| crystal | space group | method | result |
|---|---|---|---|
| ThIrP | P-6m2 | DFT-r2SCAN | ρ_calc 12.64 g/cc; energy of cohesion 6.86 eV atom⁻¹; total DOS at the Fermi energy 0.491 per eV per atom |
| RhO(OH) | R3m | DFT-r2SCAN | ρ_calc 6.08 g/cc; energy of cohesion 4.34 eV atom⁻¹ |
| Ag2AcBS4 | I-42m | DFT-r2SCAN | ρ_calc 5.99 g/cc; formation energy ΔEcp relative to the most competing phases 22 meV atom⁻¹; energy of cohesion 4.43 eV atom⁻¹ |
| VH₂BO₅ | Cc | DFT-r2SCAN | ρ_calc 2.99 g/cc; energy of cohesion 5.30 eV atom⁻¹ |
| beta-MgAgSb | - | DFT-r2SCAN | ρ_calc 6.33 g/cc; formation energy ΔEcp relative to the most competing phases 46 meV atom⁻¹; energy of cohesion 2.62 eV atom⁻¹; total DOS at the Fermi energy 0.10 per eV per atom |
| CsMnO₂ | Cmcm | r2SCAN+rVV10 | ρ_calc 4.22 g/cc; formation energy ΔEcp relative to the most competing phases 55 meV atom⁻¹; energy of cohesion 4.43 eV atom⁻¹ |
| ThBiAs | P4/nmm | r2SCAN+rVV10 | ρ_calc 10.26 g/cc; formation energy ΔEcp relative to the most competing phases 36 meV atom⁻¹; energy of cohesion 5.04 eV atom⁻¹; total DOS at the Fermi energy 0.24 per eV per atom |
| Cd₄Se₃S | Cm | DFT-PBEsol | ρ_calc 5.452 g/cc; mean NN distance 2.584 Å; cell length a 15.74 Å; lattice parameter b 4.264 Å; c-axis lattice parameter 7.381 Å; conventional unit-cell parameter β 117.9 deg |
| WP₂O₇ | P2₁/c | DFT-r2SCAN | ρ_calc 4.21 g/cc; formation energy ΔEcp relative to the most competing phases 42 meV atom⁻¹; energy of cohesion 5.63 eV atom⁻¹ |
| BaSrI3 | P3m1 | r2SCAN+rVV10 | ρ_calc 4.77 g/cc; formation energy ΔEcp relative to the most competing phases 34 meV atom⁻¹; energy of cohesion 3.51 eV atom⁻¹ |
| Li₁₂ScF₁₅ | C2/m | DFT-r2SCAN | ρ_calc 2.79 g/cc; formation energy ΔEcp relative to the most competing phases 14 meV atom⁻¹; energy of cohesion 4.60 eV atom⁻¹ |
| NaVN2 | P4/nmm | DFT-r2SCAN | ρ_calc 3.35 g/cc; energy of cohesion 4.74 eV atom⁻¹ |